Computed values

[HSEsol] AgMg2AlS4 (Pnma, No. 62): unit cell volume (32 atoms) = 703.4 Å³
[MACE-MPA-0 (machine-learned potential)] V3NbHf2N6 (P3m1, No. 156): unit cell volume = 122.0 Å³, number of atoms in the cell = 12
[r2SCAN meta-GGA] Sr2AgAs (Fm-3m, No. 225): unit cell volume = 449.9 Å³, number of formula units Z = 4
[DFT (PBEsol)] CaPdSn2 (Cmcm, No. 63): unit cell volume (16 atoms) = 362.2 Å³
[r²SCAN+rVV10] h-BN: unit cell volume = 35.32 Å³, number of formula units Z = 2
[r2SCAN meta-GGA] InTlF6 (R-3, No. 148): unit cell volume (hexagonal axes) = 360.1 Å³, number of atoms in the cell = 24, volume per atom = 15.00 Å³
[r²SCAN+U] Li2CaMoF8 (I-4, No. 82): unit cell volume (Z = 2) = 265.7 Å³
[LAK] In2NbVO8 (P2, No. 3): unit cell volume = 143.7 Å³, number of atoms in the cell = 12